BaCuZnP2 [C2/m, #12] was studied in r2SCAN meta-GGA, where its reflectivity (450 nm) equals 33 %, its reflectivity (550 nm) equals 30 %, its reflectivity (633 nm) equals 30 % and its reflectivity (650 nm) equals 30 %.

Within r2SCAN+rVV10, Ba4Te3Se [Cmmm, #65] (for T = 600 K) is found to have a lattice thermal conductivity along the a axis within a single 100 nm grain of 1.8 W/m·K, a phonon thermal conductivity in the b direction inside one 100 nm grain of 1.6 W/m·K and a single-grain lattice thermal conductivity κl (c axis, 100 nm grain) of 1.8 W/m·K.

the (10-11) BaSrTeSe surface [R3m, #160] (a half-occupied layer of Ba termination above Te, from the bulk band edges) was studied in HSE06 hybrid DFT, where its valence band maximum below the vacuum level equals 4.31 eV.

Within r2SCAN+rVV10 with HSE06 band edges, a MoSTe/BiOI heterobilayer (remark: unreliable, as it has next to no gap) is found to have a conduction band step from BiOI to MoSTe of 1.29 eV.

Mg2Zn5Ga4 [Immm, #71] was studied in r2SCAN meta-GGA, where its mean Bader effective charge QB of Mg equals 1.49 e, its mean Bader effective charge QB of Zn equals -0.40 e and its mean Bader effective charge QB of Ga equals -0.25 e.

Within r2SCAN meta-GGA, IrGa2 [Cmcm, #63] is found to have a stiffness matrix element C44 of 61.2 GPa, a stiffness matrix element C55 of 84.1 GPa and a stiffness matrix element C66 of 82.0 GPa.

CdSc2ZrO [P4/mmm, #123] was studied in DFT (PBEsol), where its lowest zone-center optical phonon frequency (negative if imaginary) equals 129.7 1/cm, its phonon-limited in-plane resistivity ρab at 300 K equals 26.00 micro-ohm cm, its phonon contribution to the c-axis resistivity at 300 K equals 21.04 micro-ohm cm, its e-ph coupling constant equals 0.265 and its electronic mean free path at T = 300 K equals 7.177 nm.

phi-AgIn2 [I4/mcm] was studied in DFT-LDA, where its DOS within ~0.2 eV of EF equals 0.405 states/eV per atom.